According to MS1, YTiPdCu intermetallic (space group F4̄3m, cubic) has a unit-cell volume (16 atoms) of 291.5 Å³. At the rVV10 level, C15H30InN3O3S3 (space group P-1) (remark: doubtful: the cell isn't fully relaxed) shows a cell volume V of 1077 Å³ and a number of formula units Z of 2. According to rev-vdW-DF2, Ga2B4N5P (space group P3m1) has a volume of the conventional unit cell (Z = 1) of 138.6 Å³. According to r2SCAN+U, molybdenum(V) oxide (space group C2/c, monoclinic) has a conventional cell volume (56 atoms) of 846.7 Å³. According to SevenNet-l3i5 (machine-learned potential), rock-salt gadolinium monosulfide (remark: not the ground state) has a unit cell volume (8 atoms) of 176.1 Å³. At the r2SCAN level, Cd₄S₃O (space group Pm3̄m, cubic) shows a cell volume (Z = 1) of 148.7 Å³ and a volume per atom of 18.59 Å³. At the r2SCAN+SOC level, HfZrCu3 (space group Cmcm) shows a volume of the unit cell (20 atoms) of 317.4 Å³. According to r2SCAN, Fe₃Ir₃Ga₂ intermetallic (space group R3̄m, rhombohedral) has a cell volume (hexagonal axes, Z = 3) of 319.0 Å³ and a volume per atom of 13.29 Å³. According to HSEsol, Sb2GaN2As (space group P3m1) has a unit-cell volume of 109.1 Å³ and a number of atoms in the cell of 6. At the r2SCAN+U level, the cesium manganese chromium oxide CsMnCr₂O₈ (space group P1̄, triclinic) shows a unit-cell volume of 198.2 Å³ and a number of formula units Z of 1. At the PBEsol level, cadmium selenide (space group Fm3̄m, cubic) shows a unit cell volume of 178.3 Å³, a number of atoms in the cell of 8 and a volume per atom of 22.29 Å³. According to rev-vdW-DF2, the potassium sodium aluminum telluride KNaAl₂Te₄ (space group I422, tetragonal) has a unit cell volume of 484.8 Å³, a number of formula units Z of 2 and a volume per atom of 30.30 Å³. According to PBEsol, B1 aluminum nitride has a volume of the conventional unit cell (Z = 4) of 66.38 Å³. According to PBEsol, A15 Nb₃In has a unit cell volume (8 atoms) of 145.1 Å³. According to r2SCAN, lithium antimonate (space group C2/c, monoclinic) has a unit cell volume (40 atoms) of 463.2 Å³ and a volume per atom of 11.58 Å³. According to PET-MAD-S 1.6 (machine-learned potential), the scandium aluminum nitride Sc₂AlN₃ (space group P2₁/m, monoclinic) has a unit cell volume (12 atoms) of 123.5 Å³ and a volume per atom of 10.29 Å³.